[hybrid DFT (HSE06)] VNbC₂ (vanadium niobium carbide) (space group P6̄m2): volume of the conventional unit cell (Z = 1) = 46.81 Å³, volume per atom = 11.70 Å³
[PET-OMat-S (machine-learned potential)] Ba₂La₂NaAgS₆ (space group Amm2): volume of the conventional unit cell = 654.2 Å³, number of formula units Z = 2
[PBEsol+D3] In₃AlSb₃As (space group Pmm2): volume of the conventional unit cell = 245.3 Å³, number of formula units Z = 1
[SevenNet-0 (machine-learned potential)] Cu₂Zn₃O₅ (copper zinc oxide) (space group R3m): volume of the conventional unit cell (hexagonal axes) = 363.7 Å³, number of formula units Z = 3
[hybrid DFT (HSE06)] BaCdO₂ (barium cadmium oxide) (space group Pnma): volume of the conventional unit cell (Z = 4) = 270.2 Å³
[PET-OMat-S (machine-learned potential)] TiZrN₂ (titanium zirconium nitride) (space group P6̄m2): volume of the conventional unit cell = 43.65 Å³, number of formula units Z = 1
[DFT (r2SCAN)] Ba₃Sn₄Ge₂ (barium tin germanide) (space group P3̄m1): volume of the conventional unit cell = 299.7 Å³, number of atoms in the cell = 9
[DFT (r2SCAN)] Tl2MgHgF6 (space group Fm-3m): volume of the conventional unit cell (40 atoms) = 626.4 Å³
[DFT (r2SCAN)] half-Heusler TiFeSb: volume of the conventional unit cell = 215.8 Å³, number of formula units Z = 4, volume per atom = 17.98 Å³
[r2SCAN+rVV10] CsCdBr3 (space group P63/mmc): volume of the conventional unit cell = 336.2 Å³, number of formula units Z = 2
[DFT (r2SCAN)] SrLaCd₂Ge₂ (strontium lanthanum cadmium germanide) (space group P3̄m1): volume of the conventional unit cell = 159.3 Å³, number of atoms in the cell = 6, volume per atom = 26.55 Å³
[DFT (PBEsol)] CsCl-type nickel monoaluminide: volume of the conventional unit cell = 23.55 Å³, number of atoms in the cell = 2
[DFT (LDA)] RbO₃Br (space group R3m): volume of the conventional unit cell (hexagonal axes, Z = 3) = 242.5 Å³
[PBEsol+D3(BJ)] aluminum antimonide (AlSb) (space group F4̄3m): volume of the conventional unit cell (8 atoms) = 226.2 Å³, volume per atom = 28.27 Å³
[rigid-ion Morse (force field)] cubic tin dioxide (space group Pa3̄): volume of the conventional unit cell (12 atoms) = 133.3 Å³
[Hartree-Fock] c-zirconium(IV) nitride (space group I4̄3d): volume of the conventional unit cell (Z = 4) = 328.7 Å³
[DFT (r2SCAN)] intermetallic IrRh₂Al₄ (space group Cmmm): volume of the conventional unit cell = 206.1 Å³, number of atoms in the cell = 14
[DFT (r2SCAN)] CsAuO (cesium gold oxide) (space group I4/mmm): volume of the conventional unit cell = 648.2 Å³, number of atoms in the cell = 24, volume per atom = 27.01 Å³
[DFT (PBE)] RbLaHf₂O₆ (rubidium lanthanum hafnium oxide) (space group Amm2): volume of the conventional unit cell = 285.4 Å³, number of atoms in the cell = 20
[DFT (r2SCAN)] CaAg₂GeS₄ (space group I222): volume of the conventional unit cell (Z = 2) = 350.2 Å³
[PET-OMat-S (machine-learned potential)] silicon carbide (SiC) (space group P6₃/mmc): volume of the conventional unit cell = 33.94 Å³, number of formula units Z = 2, volume per atom = 8.485 Å³
[DFT (r2SCAN)] Mo₃Re₂C₄ (molybdenum rhenium carbide) (space group P6₃/mmc): volume of the conventional unit cell (18 atoms) = 193.1 Å³, volume per atom = 10.73 Å³
[DFT (r2SCAN)] BaBi3 (space group C2/m): volume of the conventional unit cell (16 atoms) = 613.9 Å³
[r2SCAN+U] Ba₂CaCu₂MoO₈ (space group P4/mmm): volume of the conventional unit cell = 184.1 Å³, number of formula units Z = 1, volume per atom = 13.15 Å³